{"compound": "cubic CuNi₂Se₄", "space_group": "Fd3̄m, #227", "method": "DFT-r2SCAN", "volume magnetization μ_0M [T]": 0.11, "DOS spin polarization at E_F [%]": 68}
{"compound": "rhombohedral CaNi₂Pd", "space_group": "R3̄m, #166", "method": "DFT-r2SCAN", "volume magnetization μ_0M [T]": 0.19, "DOS spin polarization at E_F [%]": -54}
{"compound": "orthorhombic Ni₃Pd₅", "space_group": "Cmmm, #65", "method": "DFT-r2SCAN", "volume magnetization μ_0M [T]": 0.48}
{"compound": "orthorhombic NaPaNpSe₄", "space_group": "Imma, #74", "method": "r2SCAN+rVV10", "volume magnetization μ_0M [T]": 0.26}